First-principles data

PBE run on rubidium lutetium bromide (Rb3Lu2Br9) [P-3m1] finished: cell volume V (14 atoms) = 522.5 Å³